Calculated properties

r2SCAN+rVV10 gives Hf₃MoSSe₅Te₂ (Pm) a crystallographic density D_x of 7.326 g/cc, an average nearest-neighbour interatomic distance of 2.625 angstrom, a length of lattice vector a of 6.253 angstrom, a lattice parameter b of 3.607 angstrom, a unit-cell edge length c of 13.20 angstrom and a ∠(a, c) of the conventional cell of 90.01 °.